Simulation summary

CrTc2O8 (C2/m) by r²SCAN+rVV10 => volume of the unit cell 294.8 Å³, number of atoms in the cell 22, volume per atom 13.40 Å³
PdPt₂Ca₄ (R-3m) by SevenNet-0 (machine-learned potential) => volume of the unit cell (hexagonal axes) 519.7 Å³, number of atoms in the cell 21
Rb₂NO₂Br (Amm2) by HSE06+D3 => volume of the unit cell (Z = 2) 275.5 Å³, volume per atom 22.96 Å³
Pb₂Rb₂S₃ (C2/m) by PET-MAD-S 1.6+D3(BJ) (machine-learned potential) => volume of the unit cell 447.6 Å³, number of formula units Z 2
Mn2Ir2Au2Al (I4/mmm) by r²SCAN => volume of the unit cell 209.9 Å³, number of formula units Z 2, volume per atom 14.99 Å³
CoCa₂O₃F (Cmme) by PBE+U => volume of the unit cell (28 atoms) 353.4 Å³
cubic perovskite NpBaO₃ by SevenNet-l3i5 (machine-learned potential) => volume of the unit cell 86.82 Å³, number of atoms in the cell 5
In₂Pt (I4/mcm) by PET-OMat-S (machine-learned potential) => volume of the unit cell (Z = 4) 253.5 Å³
Ca16HfGe15N32 (I-4) by r²SCANh => volume of the unit cell 1697 Å³, number of formula units Z 2
AlB₅N₆ (P-6m2) by DFT-LDA => volume of the unit cell 118.4 Å³, number of atoms in the cell 12
NbTaLi₂O₆ (Amm2) by PET-OMAD-S (machine-learned potential) => volume of the unit cell 276.6 Å³, number of formula units Z 2
GaInSc₂O₆ (R3) by MACE-MPA-0 (machine-learned potential) => volume of the unit cell (hexagonal axes, 30 atoms) 354.3 Å³, volume per atom 11.81 Å³
Sc₈P₂As₂Bi₃Sb (C2/m) by GGA-PBEsol => volume of the unit cell 711.9 Å³, number of formula units Z 2
FeMnTiHf (P4mm) by r²SCAN => volume of the unit cell 62.44 Å³, number of atoms in the cell 4
Cs₂ZrO₃ (cesium zirconate) (Cmcm) by r²SCAN => volume of the unit cell 522.5 Å³, number of atoms in the cell 24
Ta8SiC3 (P-3m1) by r²SCAN => volume of the unit cell (Z = 1) 177.3 Å³
MoP (molybdenum phosphide) (P6₃/mmc) by MACE-MPA-0 (machine-learned potential) => volume of the unit cell 56.76 Å³, number of atoms in the cell 4
AuNaKSb (Pmmn) by r²SCAN+rVV10 => volume of the unit cell 462.6 Å³, number of atoms in the cell 16
NaCa3Bi2N4 (Pmmm) by r²SCAN => volume of the unit cell (Z = 1) 238.9 Å³
Ba₅Sb₄ (Cmce) by r²SCAN => volume of the unit cell 1499 Å³, number of formula units Z 4
TaRuNa₂O₆ (P2₁/c) by r²SCAN => volume of the unit cell (20 atoms) 223.8 Å³
CuHg2GaS4 (I-42m) by HSEsol => volume of the unit cell 343.5 Å³, number of formula units Z 2
SnGe₇ (P3m1) by GFN1-xTB (tight binding) => volume of the unit cell 201.7 Å³, number of atoms in the cell 8
InHgCsI₆ (P312) by r²SCAN => volume of the unit cell (Z = 1) 448.1 Å³